Calculated properties

crystal	symmetry	system	theory	result	expt.
AgBiPdS3	P2_12_12_1, #19	-	r2SCAN	⟨V_Bader⟩(Ag) 20.0 Å^3; ⟨V_Bader⟩(Bi) 24.1 Å^3; ⟨V_Bader⟩(Pd) 18.9 Å^3; ⟨V_Bader⟩(S) 23.1 Å^3	-
EuMo6S8	P-1	(010) surface, ending in half a plane of Eu over S	r2SCAN	work function φ 4.58 eV	-
TiSn9O20	C2/m, #12	-	r2SCAN	volumetric mass density 6.67 g/cm3; formation energy with respect to competing phases 11 meV atom⁻¹; cohesive energy 5.03 eV/atom	-
Sr2Zn2O2TeS	P3m1, #156	temperature: 300 K	r2SCAN	a-axis κph within one 100 nm crystallite 3.0 W/mK; lattice thermal conductivity along the b axis within a single 100 nm grain 3.0 W/mK; intragrain lattice thermal conductivity along c for a grain size of 100 nm 1.2 W/mK	-
Sr3Al2As4	C2/c	-	strained cells' levels (r²SCAN, without spin-orbit coupling)	DP constant for holes 2.4 eV	-
Na5PaO5	C2/m, #12	-	HSE06	theoretical minimum direct band gap 4.07 eV; theoretical SOC-corrected band gap 3.74 eV; theoretical smallest same-k valence-to-conduction gap with SOC 3.78 eV	-
tungsten(V) oxide (W2O5)	P-1, #2	-	r2SCAN	E_form -2.21 eV/atom	W2O5 (phase not stated): formation enthalpy -337.9 kcal/mol (298 K)
ScIrGa	P-62m, #189	-	r2SCAN	L* 71; CIELAB a* (+ red, − green) 3; color parameter b* -11; C* value in CIELAB color space 11	-
SrAgCrSe3	P2_1/m, #11	-	HSE06	theoretical E_gap 0.89 eV	-
K2CeCu2S4	C2/m	-	r2SCAN	effective electron mass in the b direction 7.1 m_e	-
Li7CuSi4O12	P1, #1	-	r2SCAN	net magnetization 0.00 μ_B/atom	-
dipotassium diselenide (KSe)	Cmce, #64	-	B3LYP	theoretical E_gap 2.92 eV	-